DFT results

Mg3Rh2PtIn3 (P-62m)
functional: PBEsol+DMFT
linear specific heat coefficient γ: 9.477 mJ/(mol K²)

Li1 Pd7 (Fm3̄m)
functional: PBEsol+DMFT
linear specific heat coefficient γ: 36.240 mJ/(mol K²)

Sr4P (Fdd2)
functional: r²SCAN+rVV10
hull distance: 65 meV per atom
cohesive energy: 2.85 eV/atom
electronic DOS g(EF): 0.10 per eV per atom
bare Sommerfeld coefficient: 1.15 mJ/(mol K²)
calculated density: 2.80 g cm⁻³

Cu3 Si1 Te4 (I4̄2m)
functional: r²SCAN+rVV10
hull distance: 0.0 meV per atom
cohesive energy: 3.52 eV/atom
electronic DOS g(EF): 0.48 per eV per atom
bare Sommerfeld coefficient: 8.96 mJ/(mol K²)
calculated density: 5.99 g cm⁻³
ΔHf (incl. SOC): -0.108 eV/atom

Bi2CdRhO6 (R3)
functional: r2SCAN
hull distance: 67 meV per atom
cohesive energy: 3.94 eV/atom
electronic DOS g(EF): 0.17 per eV per atom
bare Sommerfeld coefficient: 3.9 mJ/(mol K²)
calculated density: 8.84 g cm⁻³
ΔHf (incl. SOC): -1.036 eV/atom

Co2 Ga1 Mo1 (I4/mmm)
functional: PBEsol+DMFT
linear specific heat coefficient γ: 18.748 mJ/(mol K²)

Li3 N3 U1 (Pm3̄m)
functional: r²SCAN, harmonic
high-to-low edge ratio of the lowest-lying vibrational band gap at the r2SCAN level (1 if no gap opens): 1.42
r2SCAN-calculated energy of zero-point motion: 64.6 meV per atom
r2SCAN vibrational entropy at 298 K: 125.3 J/(mol K)

NbMo3Co4Si4 (Cm)
functional: r²SCAN, harmonic
high-to-low edge ratio of the lowest-lying vibrational band gap at the r2SCAN level (1 if no gap opens): 1.05
r2SCAN-calculated energy of zero-point motion: 48.5 meV per atom
r2SCAN vibrational entropy at 298 K: 275 J/(mol K)

Ag2 Co1 Sc3 (P4/mmm), under biaxial strain of +1.5% in the (001) plane
functional: PBEsol+DMFT
linear specific heat coefficient γ: 14.322 mJ/(mol K²)

Ag3 Ni4 O12 Y1 (Im3̄)
functional: r²SCAN+U
hull distance: 0.0 meV per atom
electronic DOS g(EF): 0.15 per eV per atom
bare Sommerfeld coefficient: 7.0 mJ/(mol K²)
calculated density: 6.96 g cm⁻³

Fe1 La2 Mg1 S5 Se1 (P1)
functional: PBEsol+DMFT
linear specific heat coefficient γ: 80.14 mJ/(mol K²)

Ga2 In6 O8 Pt1 (Fm3̄m)
functional: r2SCAN
isochoric molar heat capacity at 50 K: 75 J/(mol K)
isochoric molar heat capacity at 100 K: 173 J/(mol K)
isochoric molar heat capacity at 200 K: 298 J/(mol K)
isochoric molar heat capacity at 298 K: 354 J/(mol K)
isochoric molar heat capacity at 600 K: 405 J/(mol K)
isochoric molar heat capacity at 1000 K: 416 J/(mol K)

C2 Ta1 Ti3 Zn2 (P3m1)
functional: PBEsol+DMFT
linear specific heat coefficient γ: 12.704 mJ/(mol K²)

Ca5LaAg6 (Cmmm)
functional: r2SCAN
hull distance: 25 meV per atom
cohesive energy: 2.91 eV/atom
electronic DOS g(EF): 0.72 per eV per atom
bare Sommerfeld coefficient: 20.4 mJ/(mol K²)
calculated density: 5.36 g cm⁻³

La3 Pd12 Sn1 (P4/mmm)
functional: r2SCAN
hull distance: 13 meV per atom
cohesive energy: 4.74 eV/atom
electronic DOS g(EF): 0.23 per eV per atom
bare Sommerfeld coefficient: 8.5 mJ/(mol K²)
calculated density: 10.49 g cm⁻³
ΔHf (incl. SOC): -0.723 eV/atom

Cr1 Cu1 Ga2 (P4/mmm)
functional: r2SCAN
hull distance: 49 meV per atom
cohesive energy: 3.34 eV/atom
electronic DOS g(EF): 0.33 per eV per atom
bare Sommerfeld coefficient: 3.16 mJ/(mol K²)
calculated density: 7.69 g cm⁻³